First-principles data

Crystal	Space group	Theory	Result	experiment
Na13Mg4(CO3)8Cl5	F23, no. 196	r²SCAN	electronic permittivity 2.38; lowest optical vibration 69 cm⁻¹; highest vibration at Γ, with the longitudinal shift 1562 cm⁻¹; polar coupling factor 1/ε∞ − 1/ε0 0.267	-
Sm2Hf2O7	Fd-3m, no. 227	r²SCAN	electronic permittivity 4.27; lowest optical vibration at Γ 39 cm⁻¹; highest vibration at Γ, with the longitudinal shift 784 cm⁻¹; mean frequency of the polar vibrations 131 cm⁻¹	-
La3CuGeS7	P63	r²SCAN	electronic permittivity 6.72; lowest optical vibration at Γ 52 cm⁻¹; highest vibration at Γ, with the longitudinal shift 429 cm⁻¹; mean frequency of the polar vibrations 122 cm⁻¹	-
Ra2AuSb	Fm-3m, no. 225	r²SCAN	electronic permittivity 13.47; lowest optical vibration at Γ 38 cm⁻¹; highest vibration at Γ, with the longitudinal shift 114 cm⁻¹	-
CsBi2ClF6	C2/m, no. 12	r²SCAN	electronic permittivity 3.15	-
thallium antimony sulfide (TlSbS2)	C2/c, no. 15	r²SCAN	electronic permittivity 9.16	TlSbS2 (P-1): electronic permittivity 10.732 (300 K, refractive index dispersion)
calcite-type ScBO3	R-3c	r²SCAN	electronic permittivity 3.63; lowest optical vibration at Γ 188 cm⁻¹; highest vibration at Γ, with the longitudinal shift 1383 cm⁻¹	-
NaAgAs2S4	P1, no. 1	r²SCAN	electronic permittivity 8.10; lowest optical vibration at Γ 39 cm⁻¹; highest vibration at Γ, with the longitudinal shift 388 cm⁻¹; mean frequency of the polar vibrations 77 cm⁻¹	-
Lu3In3SiF22	R-3	r²SCAN	electronic permittivity 2.03; lowest optical vibration at Γ 51 cm⁻¹; highest vibration at Γ, with the longitudinal shift 738 cm⁻¹	-
germanium dibromide (GeBr2)	P-3m1, no. 164	r²SCAN	electronic permittivity 5.22; lowest optical vibration at Γ 13 cm⁻¹; highest vibration at Γ, with the longitudinal shift 211 cm⁻¹	-
KBeBO3	P21, no. 4	r²SCAN	electronic permittivity 2.51	-
Na2PdSe2	Cmc21, no. 36	r²SCAN	electronic permittivity 7.28; lowest optical vibration at Γ 26 cm⁻¹; highest vibration at Γ, with the longitudinal shift 249 cm⁻¹	-